MgCdSTe (R3m) / PET-MAD-S 1.6 (machine-learned potential) / cell volume (hexagonal axes) 693.8 Å³ / number of formula units Z 6
SiS$_2$ (P4$_2$/mcm) / HSE06 hybrid DFT / unit-cell volume 209.3 Å³ / number of formula units Z 2 / volume per atom 34.88 Å³
UO$_3$ (Pm$\bar{3}$m) / r2SCAN+D4 / volume of the unit cell (Z = 1) 70.68 Å³
Ti$_3$NbAl$_2$ (P4/mmm) / r2SCAN meta-GGA / cell volume 99.73 Å³ / number of atoms in the cell 6
RuRhPt2 (P4/mmm) / DFT-LDA / unit cell volume 55.70 Å³ / number of formula units Z 1
TaTi$_3$Si$_4$ (Cmc2$_1$) / HSE06 hybrid DFT / volume of the unit cell (32 atoms) 469.7 Å³
Au$_3$Sn$_2$ (Fdd2) / r2SCAN meta-GGA / volume of the unit cell 846.5 Å³ / number of atoms in the cell 40 / volume per atom 21.16 Å³
La$_4$Gd$_2$O$_9$ (C2/m) / HSE06 hybrid DFT / cell volume 482.1 Å³ / number of atoms in the cell 30 / volume per atom 16.07 Å³
PdSn (P6$_3$/mmc) / DFT (PBEsol) / conventional cell volume (Z = 2) 78.95 Å³
NaCaAs (P4/nmm) / DFT (PBEsol) / unit cell volume (Z = 2) 177.5 Å³ / volume per atom 29.58 Å³
ordered GaGeTe$_{0.25}$S$_{0.75}$ (Pm) / r2SCAN+D3(BJ) / conventional cell volume 285.1 Å³ / number of atoms in the cell 12
CdCuO$_2$ (P4/mmm) / SevenNet-l3i5 (machine-learned potential) / unit cell volume 47.16 Å³ / number of atoms in the cell 4 / volume per atom 11.79 Å³
Mo$_5$Ge$_3$ (P6$_3$/mcm) / r2SCAN+rVV10 / volume of the unit cell (Z = 2) 241.6 Å³
Fe$_2$Co$_3$Pt (P4mm) / HSE06 hybrid DFT (remark: doubtful: the cell isn't fully relaxed) / unit cell volume (6 atoms) 76.02 Å³
Mn$_5$Sn$_2$Si (Cmmm) / DFT (PBEsol) / volume of the conventional unit cell (Z = 2) 207.1 Å³
K$_2$Ba$_2$S$_3$ (I2$_1$3) / r2SCAN meta-GGA / unit cell volume 852.6 Å³ / number of atoms in the cell 28